triclinic K$_2$Co(SeO$_4$)$_2$·2H$_2$O in P-1, #2 | r2SCAN+U | vibrational entropy (50 K): 38 J/(mol K) | vibrational entropy (100 K): 118 J/(mol K) | vibrational entropy (200 K): 260 J/(mol K) | vibrational entropy (298 K): 376 J/(mol K) | vibrational entropy (600 K): 623 J/(mol K) | vibrational entropy (1000 K): 832 J/(mol K)
TmNbO4 in C2/c | DFT-r2SCAN | vibrational entropy (50 K): 7.2 J/(mol K) | vibrational entropy (100 K): 29.4 J/(mol K) | vibrational entropy (200 K): 76.8 J/(mol K) | vibrational entropy (298 K): 117.6 J/(mol K) | vibrational entropy (600 K): 206.4 J/(mol K) | vibrational entropy (1000 K): 279.0 J/(mol K)
monoclinic RbAu(SeO$_4$)$_2$ in C2/m, #12 | DFT-r2SCAN | vibrational entropy (50 K): 46 J/(mol K) | vibrational entropy (100 K): 109 J/(mol K) | vibrational entropy (200 K): 215 J/(mol K) | vibrational entropy (298 K): 296 J/(mol K) | vibrational entropy (600 K): 472 J/(mol K) | vibrational entropy (1000 K): 616 J/(mol K)
monoclinic C₂H₃O₇PU in P2₁/c, #14 | r2SCAN+rVV10 | vibrational entropy (50 K): 22 J/(mol K) | vibrational entropy (100 K): 67 J/(mol K) | vibrational entropy (200 K): 148 J/(mol K) | vibrational entropy (298 K): 216 J/(mol K) | vibrational entropy (600 K): 374 J/(mol K) | vibrational entropy (1000 K): 518 J/(mol K)
rhombohedral ScH$_2$Br in R-3m, #166 | r2SCAN+rVV10 | vibrational entropy (50 K): 4.8 J/(mol K) | vibrational entropy (100 K): 19.2 J/(mol K) | vibrational entropy (200 K): 45.6 J/(mol K) | vibrational entropy (298 K): 66.4 J/(mol K) | vibrational entropy (600 K): 114.4 J/(mol K) | vibrational entropy (1000 K): 158.4 J/(mol K)
triclinic CuAu$_2$PS$_4$ in P1, #1 | DFT-r2SCAN | vibrational entropy (50 K): 50.4 J/(mol K) | vibrational entropy (100 K): 111.2 J/(mol K) | vibrational entropy (200 K): 204.8 J/(mol K) | vibrational entropy (298 K): 272.8 J/(mol K) | vibrational entropy (600 K): 403.2 J/(mol K) | vibrational entropy (1000 K): 503.2 J/(mol K)
orthorhombic BaGdCuTe$_3$ in Cmcm, #63 | r2SCAN+rVV10 | vibrational entropy (50 K): 51.6 J/(mol K) | vibrational entropy (100 K): 125.4 J/(mol K) | vibrational entropy (200 K): 219.6 J/(mol K) | vibrational entropy (298 K): 277.8 J/(mol K) | vibrational entropy (600 K): 381.0 J/(mol K) | vibrational entropy (1000 K): 457.2 J/(mol K)
hexagonal YGa$_2$ in P6/mmm, #191 | DFT-r2SCAN | vibrational entropy (50 K): 13.2 J/(mol K) | vibrational entropy (100 K): 40.8 J/(mol K) | vibrational entropy (200 K): 82.5 J/(mol K) | vibrational entropy (298 K): 110.4 J/(mol K) | vibrational entropy (600 K): 161.1 J/(mol K) | vibrational entropy (1000 K): 199.2 J/(mol K)